Computed values

Task: estimate the DFT-HSE06 result for Ruddlesden-Popper Ca<sub>4</sub>Mn<sub>3</sub>O<sub>10</sub>.
Answer: calculated VBM–CBM gap 2.59 eV

Task: estimate the G0W0 with spin-orbit coupling result for monoclinic BiNbO<sub>4</sub> (P2/c).
Answer: calculated VBM–CBM gap 3.34 eV
When BiNbO4 (phase not stated) is measured, the band gap is 2.6 eV.

Q: What does DFT-HSE06 give for monoclinic As<sub>3</sub>Ga<sub>2</sub>In (Cc)?
A: The calculated VBM–CBM gap is 1.01 eV.

Task: estimate the DFT-HSE06 result for rhombohedral As<sub>2</sub>Mg<sub>2</sub>O<sub>8</sub>Sr (R-3).
Answer: calculated VBM–CBM gap 5.55 eV